First-principles data

compound  symmetry  theory  unit cell volume (22 atoms) [Å³]
Ca8 Ga1 In2  C2/m, no. 12  r2SCAN  717.0